DFT results

[DFT-r2SCAN] nitratine (NaNO3) in R-3c: bulk modulus = 32 GPa [observed: bulk modulus 26.2 GPa]
[DFT-r2SCAN] orthorhombic Sr₄GeSi₃ in Pmm2: bulk modulus = 46 GPa
[DFT-r2SCAN] tetragonal MgY₂Ge₂ in P4/mbm: bulk modulus = 78 GPa
[DFT-r2SCAN] Eu2Zn2As3 in C2/m: bulk modulus = 59 GPa
[DFT-r2SCAN] YZr2Nb in P4/mmm: bulk modulus = 76 GPa
[DFT-r2SCAN] monoclinic SnPt₂Sb₃ in P2₁: bulk modulus = 112 GPa
[DFT-r2SCAN] tetragonal InCu₂Y₂ in P4/mbm: bulk modulus = 78 GPa
[r2SCAN+U] triclinic WFeCa₂O₆ in P1: bulk modulus = 124 GPa